Simulation summary

formula; functional; remark; result
P63/mmc Nb2AlC(0001) on P-3m1 Ge2As2Te5(0001); r2SCAN+rVV10; this method failed a lab check: work of separation; work per unit area to separate the interface into two free surfaces 2.57 J m⁻²
tetragonal Ba4As2O(001) covered by SiC(110) (F-43m); r2SCAN+rVV10; -; "work per unit area to separate the interface into two free surfaces 1.03 J m⁻²; d_min (film–substrate) 2.47 Å; dipole-induced potential shift at the interface 2.44 eV"
hexagonal MoSe2(0001) covered by NaCl-type NdTe(100); r2SCAN+rVV10; this method failed a lab check: work of separation; work per unit area to separate the interface into two free surfaces 0.49 J m⁻²
cubic ZnSe(100) covered by cubic PdCu3(100); r2SCAN+rVV10; this method failed a lab check: work of separation; work per unit area to separate the interface into two free surfaces 1.70 J m⁻²
orthorhombic Rb2PtS2(001) covered by orthorhombic BaSiN2(010); r2SCAN+rVV10; -; "work per unit area to separate the interface into two free surfaces 0.809 J m⁻²; d_min (film–substrate) 2.84 Å; dipole-induced potential shift at the interface 0.447 eV"
perovskite NdGaO3(100) covered by cubic Cu3TaS4(110); r2SCAN+rVV10; -; "work per unit area to separate the interface into two free surfaces 1.32 J m⁻²; d_min (film–substrate) 1.96 Å; dipole-induced potential shift at the interface -0.0474 eV"
tetragonal CuInSe2(110) covered by tetragonal BiOBr(001); r2SCAN+rVV10; -; "work per unit area to separate the interface into two free surfaces 0.252 J m⁻²; d_min (film–substrate) 3.23 Å; dipole-induced potential shift at the interface -0.0707 eV"
Bi(0001) on NbO(110) (niobium monoxide structure); r2SCAN+rVV10; -; "reversible work per unit area to separate the interface into two free surfaces 1.60 J m⁻²; Young's contact angle 0 degrees; equilibrium interface separation d_eq 1.75 Å"
orthorhombic Bi2TeO5(100) covered by orthorhombic RuB2(110); r2SCAN+rVV10; this method failed a lab check: work of separation; work per unit area to separate the interface into two free surfaces 1.48 J m⁻²
cubic GaAs(110) covered by tetragonal AuI(001); r2SCAN+rVV10; -; "work per unit area to separate the interface into two free surfaces 0.19 J m⁻²; d_min (film–substrate) 3.56 Å; dipole-induced potential shift at the interface -0.06 eV"
rhombohedral Al2O3(01-12) covered by antifluorite Na2Te(110); r2SCAN+rVV10; -; "work per unit area to separate the interface into two free surfaces 0.561 J m⁻²; d_min (film–substrate) 2.34 Å; dipole-induced potential shift at the interface -0.129 eV"
tetragonal WO3(001) covered by A15 Nb3Au(100); r2SCAN+rVV10; this method failed a lab check: work of separation; work per unit area to separate the interface into two free surfaces 3.06 J m⁻²
trigonal InSiTe3(0001) covered by cubic MgPd(111); r2SCAN+rVV10; this method failed a lab check: work of separation; work per unit area to separate the interface into two free surfaces 1.29 J m⁻²
monoclinic ScNbO4(010) covered by fcc Cu(110), fit 4; r2SCAN+rVV10; this method failed a lab check: work of separation; work per unit area to separate the interface into two free surfaces 1.02 J m⁻²
cubic Ge(110) covered by cubic CsPbF3(110); r2SCAN+rVV10; -; "work per unit area to separate the interface into two free surfaces 0.691 J m⁻²; d_min (film–substrate) 1.86 Å; dipole-induced potential shift at the interface -1.31 eV"
Pbca PdSe2(001) on R3m BaTiO3(11-20); r2SCAN+rVV10; -; "work per unit area to separate the interface into two free surfaces 0.406 J m⁻²; d_min (film–substrate) 2.92 Å; dipole-induced potential shift at the interface -0.0858 eV"